Computed values

According to r2SCAN+rVV10, Fm-3m Al(100) on Fm-3m SrSe(100) (remark: this method failed a lab check: work of separation) has a work of separation (WoS) of 0.540 J m-2.
At the r2SCAN+rVV10 level, Al2TiO5(010) on Sr2Ta2O7(010) shows a work of separation (WoS) of 0.47 J m-2, a shortest nearest-neighbour distance across the interface of 2.64 angstrom and an interface dipole potential step ΔV of -0.73 eV.